First-principles data

Formula, Symmetry, Method, Electron effective mass [m0]
thallium iron trichloride (TlFeCl3), C2/c, r2SCAN+U+rVV10, 25.00
RbNaSeO4, I-4, r2SCAN meta-GGA, 0.62